Calculated properties

With r2SCAN+rVV10 and r2SCAN, we obtain for BaSb2S4 (space group P21/c) a conduction-band Fröhlich electron–phonon coupling constant of 2.15, an electron polaron binding energy of 54 meV, an e⁻ polaron eff. mass of 1.3 mₑ and an averaged LO-phonon energy E_LO of 24 meV.
With r2SCAN+U, we obtain for ZnNpF6·3H2O (space group C2/c) an average net Bader charge per Zn atom of 1.52 e, an average net Bader charge per Np atom of 2.89 e, an average net Bader charge per O atom of -1.24 e, an average net Bader charge per H atom of 0.64 e and an average net Bader charge per F atom of -0.76 e.
Calculations on tetragonal intermetallic Mo2WAl (space group P4/mmm) with PET-MAD-S 1.6 (machine-learned potential) yield a c44 of 83.97 GPa, a Poisson's ratio (Voigt–Reuss–Hill average) of 0.340, a speed of sound (longitudinal, polycrystalline) of 5.340 km s⁻¹, an aggregate shear-wave velocity V_S of 2.631 km s⁻¹ and a Debye temperature Θ_D from the average sound velocity of 353.8 K.
Calculations on Zr5Te4(110)/Ba2Bi2O5(100) with r2SCAN+rVV10 (remark: this method failed a lab check: work of separation) yield an interface separation energy of 1.11 J/m2.
Calculations on monoclinic InAl4GaTe3Se3 (space group Cm) with optB88-vdW (remark: doubtful: it includes the strain energy of another functional's geometry) yield an E_f of -0.6 eV/atom.
Calculations on Li2Fe(CO3)2 (space group P21/c) with r2SCAN+U yield an E above hull of 53 meV atom⁻¹ and a mass density of 2.22 g/cc.
Calculations on TiSi2(010) [Fddd]/AlSb(110) with r2SCAN+rVV10 (remark: this method failed a lab check: work of separation) yield an interface separation energy of 1.38 J/m2.
Calculations on hexagonal V4GaPN2 (space group P-6m2) with DFT-r2SCAN yield an E_f of -0.9 eV/atom.
With DFT-r2SCAN, we obtain for tetragonal Ca2Ni4AsP3 (space group P-4m2) a D(E_F) of 0.56 per eV per atom.
Calculations on orthorhombic intermetallic VGaSn (space group Pnma) with DFT-r2SCAN yield an E_f of -0.1 eV/atom.
Calculations on GdYBr6 (space group C2) with r2SCAN+rVV10 yield a net magnetization of 0.29 T.
Calculations on tetragonal cadmium beryllium telluride Cd4BeTe5 (space group I-4) with Boltzmann equation in r2SCAN yield a κ_L,max/κ_L,min at room temperature (r2SCAN, BTE) of 1.15, a lattice thermal conductivity along the least conductive direction at room temperature (BTE, r2SCAN) of 3.54 W/mK, a mode-averaged phonon linewidth normalized by frequency at room temperature with the r2SCAN meta-GGA of 1.3 % and a κ_l,avg (300 K, phonon BTE, r2SCAN) of 3.90 W/mK.